compound	symmetry	method	result
orthorhombic TlSrPS4	Pnma, no. 62	r2SCAN+rVV10	per-atom electron population of the occupied Tl(6s) states 1.9; centroid of the occupied Tl 6s PDOS (E_VBM = 0) -3.70 eV; per-atom electron population of the occupied Tl(6p) states 0.9; per-atom electron population of the occupied P(3p) states 2.8; per-atom electron population of the occupied S(3p) states 4.7; centroid of the occupied S 3p PDOS (E_VBM = 0) -2.05 eV
monoclinic C4H6CuN8	P2_1/c, no. 14	r2SCAN+rVV10	per-atom electron population of the occupied Cu(3d) states 9.3; centroid of the occupied Cu 3d PDOS (E_VBM = 0) -2.10 eV; per-atom electron population of the occupied C(2p) states 2.1; centroid of the occupied C 2p PDOS (E_VBM = 0) -5.12 eV; per-atom electron population of the occupied N(2p) states 3.9; centroid of the occupied N 2p PDOS (E_VBM = 0) -4.46 eV
monoclinic K2NaPbF6	P2_1/c, no. 14	DFT (r2SCAN)	per-atom electron population of the occupied F(2p) states 5.7; centroid of the occupied F 2p PDOS (E_VBM = 0) -3.59 eV
triclinic C6H19N7O4	P-1, no. 2	r2SCAN+rVV10	per-atom electron population of the occupied C(2p) states 2.2; centroid of the occupied C 2p PDOS (E_VBM = 0) -5.27 eV; per-atom electron population of the occupied H(1s) states 0.6; centroid of the occupied H 1s PDOS (E_VBM = 0) -6.29 eV; per-atom electron population of the occupied O(2p) states 4.7; centroid of the occupied O 2p PDOS (E_VBM = 0) -2.59 eV
monoclinic CuInTiS3	P2_1/m, no. 11	DFT (r2SCAN)	per-atom electron population of the occupied Cu(3d) states 9.6; centroid of the occupied Cu 3d PDOS (E_VBM = 0) -2.95 eV; per-atom electron population of the occupied In(5s) states 1.8; centroid of the occupied In 5s PDOS (E_VBM = 0) -3.42 eV; per-atom electron population of the occupied In(5p) states 1.0; per-atom electron population of the occupied Ti(3d) states 2.7
tetragonal SmOsSi3	I4mm, no. 107	DFT (r2SCAN)	per-atom electron population of the occupied Sm(5d) states 2.3; occupied Sm 5d band centre relative to EF -3.03 eV; per-atom electron population of the occupied Os(5d) states 7.3; occupied Os 5d band centre relative to EF -3.05 eV; per-atom electron population of the occupied Si(3p) states 2.7; occupied Si 3p band centre relative to EF -3.92 eV
triclinic LiGeS2	P-1, no. 2	DFT (r2SCAN)	per-atom electron population of the occupied Ge(4s) states 1.2; centroid of the occupied Ge 4s PDOS (E_VBM = 0) -9.40 eV; per-atom electron population of the occupied Ge(4p) states 2.3; per-atom electron population of the occupied S(3p) states 4.7; centroid of the occupied S 3p PDOS (E_VBM = 0) -2.15 eV
monoclinic Pr3Si2O7Cl3	P2_1, no. 4	DFT (r2SCAN)	per-atom electron population of the occupied Pr(5d) states 1.2; centroid of the occupied Pr 5d PDOS (E_VBM = 0) -2.43 eV; per-atom electron population of the occupied Si(3p) states 0.9; centroid of the occupied Si 3p PDOS (E_VBM = 0) -3.91 eV; per-atom electron population of the occupied O(2p) states 5.0; centroid of the occupied O 2p PDOS (E_VBM = 0) -2.27 eV
tetragonal PtScTaO6	P4_2nm, no. 102	DFT (r2SCAN)	per-atom electron population of the occupied O(2p) states 4.9; centroid of the occupied O 2p PDOS (E_VBM = 0) -3.46 eV
PdAgAl2	Fm-3m	DFT (r2SCAN)	per-atom electron population of the occupied Pd(4d) states 9.4; occupied Pd 4d band centre relative to EF -4.16 eV; per-atom electron population of the occupied Ag(4d) states 9.7; occupied Ag 4d band centre relative to EF -6.50 eV; per-atom electron population of the occupied Al(3p) states 2.4; occupied Al 3p band centre relative to EF -4.39 eV
tetragonal Ce3PdIn11	P4/mmm, no. 123	DFT (r2SCAN)	per-atom electron population of the occupied Ce(5d) states 2.5; occupied Ce 5d band centre relative to EF -2.24 eV; per-atom electron population of the occupied Ce(4f) states 1.1; occupied Ce 4f band centre relative to EF -0.43 eV; per-atom electron population of the occupied Pd(4d) states 9.3; occupied Pd 4d band centre relative to EF -3.63 eV
rhombohedral K3CePu3Se8	R-3m, no. 166	r2SCAN+rVV10	per-atom electron population of the occupied K(3p) states 6.0; occupied K 3p band centre relative to EF -14.03 eV; per-atom electron population of the occupied Ce(5d) states 1.9; per-atom electron population of the occupied Ce(4f) states 1.0; occupied Ce 4f band centre relative to EF -0.66 eV; per-atom electron population of the occupied Pu(6d) states 2.1